formula  symmetry  functional  unit cell volume [Å³]  number of formula units Z
SrHN  I4mm, No. 107  optB88-vdW  87.29  2